| Compound | Symmetry | Functional | Remark | Result |
|---|---|---|---|---|
| CsCrP2S7 | C2 | PBEsol+SOC | other calculations of this phase find no net moment | magnetic moment per formula unit 3.00 μB |
| In1 P1 Se2 Zn2 | R3m | r2SCAN+rVV10 | - | total spin moment 0.00 μB per formula unit |
| Cs1 S5 Se4 | P-1 | r2SCAN+rVV10 | - | total spin moment 0.00 μB/formula unit |
| Ba2 Cu1 O4 | I4/mmm | r²SCAN | - | total magnetic moment 0.00 μB per formula unit |
| F6 Mo1 Sr1 | C2/m | r2SCAN+U | - | total magnetic moment 0.00 μB/formula unit |
| As1 Cs2 F5 | Cm | r²SCAN | - | net moment 0.00 μB/formula unit |
| Mn2 Ni3 O8 Ti1 | Cm | r2SCAN+U | - | total magnetic moment per formula unit 2.00 μB |
| Mn3CrTe6 | P-31c | r²SCAN | - | magnetic moment 15.04 μB per formula unit |
| Ni4 O24 Ta7 V1 | P1 | r2SCAN+U | - | net moment 0.00 μB per formula unit |
| Hf6GeAs2 | P-62m | r²SCAN | - | magnetic moment 0.00 μB per formula unit |
| layered LiCrO$_{2}$ | - | DFT-LDA | not the ground state | magnetic moment per formula unit 3.0 μB |
| Co1 Ga1 Lu1 O4 | Cm | r²SCAN | - | net magnetic moment per formula unit 0.00 μB |